Simulation summary

Formula	Symmetry	Method	Remark	Result
Zr8H9	R32	r2SCAN	-	unit cell volume (hexagonal axes) 615.6 Å³; number of atoms in the cell 51
rutile VO2	P42/mnm	PET-OMat-S (machine-learned potential)	doubtful: it relaxed to a cell whose proportions differ from the given one's by over 8%	unit cell volume 61.81 Å³; number of formula units Z 2